First-principles data

SrSi4O9 (C2, no. 5)
functional: r2SCAN
lowest q = 0 optical phonon frequency ν_opt (minus sign if imaginary): 64.93 1/cm
mean high-frequency relative permittivity: 2.854
orientationally averaged refractive index in the long-wavelength limit: 1.690

SnP2O7 (P2_1/c, no. 14)
functional: r2SCAN
hole effective mass along a direction 15° from [101]: 5.6 m_e
effective mass of holes in the b direction: 7.2 m_e
hole effective mass along a direction 12° from [10−1]: 10 m_e

AgPdCl2F4 (P-1, no. 2)
functional: r2SCAN
ω_p: 1.12 eV
root-mean-square Fermi velocity: 1.71 ×10⁵ m/s
ρλ: 71.3 ×10⁻¹⁶ Ω m²
lowest Drude plasma frequency: 0.75 eV
maximum Drude plasma frequency: 1.54 eV
figure of merit ρλ along the optimal transport axis: 42.5 ×10⁻¹⁶ Ω m²

ScIn6S8 (Fm-3m, no. 225)
functional: r2SCAN
density: 4.86 g/cc
formation energy with respect to competing phases: 117 meV atom⁻¹
cohesive energy of the solid: 3.64 eV atom⁻¹
density of states at the Fermi level: 0.35 per eV per atom